r2SCAN+U predicts that ZnFeF4 (space group No. 65) has a free path beyond which half of the heat is carried at 300 K by the Boltzmann equation in r2SCAN+U of 13.9 nm and a share of the heat-carrying phonons' scattering that is by four-phonon collisions at 300 K by the Boltzmann equation in r2SCAN+U of 13.9 %.